cubic La2O3(110)/cubic Cu3TaS4(110) junction by r2SCAN+rVV10 with HSE06 band edges => barrier height for holes going from La2O3 to Cu3TaS4 -0.80 eV, barrier height for electrons going from Cu3TaS4 to La2O3 1.26 eV
cubic GaP(100)/tetragonal ZnSnP2(100) junction, fit 3 by r2SCAN+rVV10 with HSE06 band edges (remark: not checked against measurements) => barrier height for holes going from GaP to ZnSnP2 -0.18 eV, barrier height for electrons going from ZnSnP2 to GaP 0.31 eV
I-42d ZnGeP2(100) on I-42d ZnGeAs2(100), fit 3 by r2SCAN+rVV10 with HSE06 band edges (remark: not checked against measurements) => barrier height for holes going from ZnGeP2 to ZnGeAs2 -0.50 eV, barrier height for electrons going from ZnGeAs2 to ZnGeP2 0.35 eV
orthorhombic Rb2PtS2(001)/perovskite YCrO3(001) junction by r2SCAN+rVV10 with HSE06 band edges => barrier height for holes going from Rb2PtS2 to YCrO3 2.32 eV, barrier height for electrons going from YCrO3 to Rb2PtS2 0.293 eV
tetragonal BaTiO3(100)/cubic Ge(100) junction by r2SCAN+rVV10 with dielectric-dependent hybrid r2SCAN band edges (remark: this method missed its lab check) => barrier height for holes going from BaTiO3 to Ge -3.26 eV, barrier height for electrons going from Ge to BaTiO3 -0.23 eV; vs expt.: the interface of Ge with BaTiO3: conduction band offset 0.1 eV (in size, approximate; epitaxial a-axis film on Ge with half-monolayer Sr template)
I-4 ZnAl2Se4(001) on P41212 SiO2(001), fit 2 by r2SCAN+rVV10 with HSE06 band edges => barrier height for holes going from ZnAl2Se4 to SiO2 3.55 eV, barrier height for electrons going from SiO2 to ZnAl2Se4 -0.773 eV
R-3m NaHoS2(0001) on Immm Rb2PtS2(011) by r2SCAN+rVV10 with HSE06 band edges (remark: 4f levels left out) => barrier height for holes going from NaHoS2 to Rb2PtS2 -1.07 eV, barrier height for electrons going from Rb2PtS2 to NaHoS2 -0.373 eV
R-3m CdCN2(01-12) on R-3m Bi2Se3(0001) by r2SCAN+rVV10 with HSE06 band edges => barrier height for holes going from CdCN2 to Bi2Se3 0.44 eV